First-principles data

According to DFT-r2SCAN, AlCuMg in Imma has a net magnetic moment μ of 0.0 Bohr magnetons per atom.
According to DFT-r2SCAN, CGd<sub>5</sub>Ge<sub>3</sub> in P6<sub>3</sub>/mcm has a crystallographic density D<sub>x</sub> of 8.06 g/cm3, an energy relative to the most stable decomposition products of 36 meV/atom, an energy of cohesion of 5.14 eV atom⁻¹ and a D(E<sub>F</sub>) of 0.63 per eV per atom.
At the DFT-PBE level, B<sub>2</sub>Ni<sub>4</sub>OsTa<sub>4</sub> in Cmmm shows a formation energy of -0.5 eV atom⁻¹.
At the PET-OMat-S (machine-learned potential) level, CdMg<sub>2</sub>Se<sub>3</sub> in P-3m1 shows a softest optical mode frequency at q = 0 (negative if unstable) of 58.41 cm⁻¹.
According to r²SCAN, an upper bound, BBe<sub>2</sub>LiS<sub>4</sub> in I-4 has a potential well depth ΔE of the polar state of 0.0 meV/atom and a polarisation switching energy barrier E<sub>b</sub> of 0.0 meV/atom.
According to r²SCAN+rVV10, ZrMnSi in P4/nmm has a volume of 16 Å³ per atom.
According to DFT-r2SCAN, Al<sub>2</sub>CLa<sub>6</sub>N in Fm-3m has a net magnetic moment μ of 0.0 Bohr magnetons per atom.
According to DFT-r2SCAN, GeSbZr in Pnma has a solar absorptance of a flat surface of 50 %, a localised surface plasmon Q factor (−ε<sub>1</sub>/ε<sub>2</sub>) for 633 nm light of 0.00 and a reflectance R at λ = 633 nm of 44 %.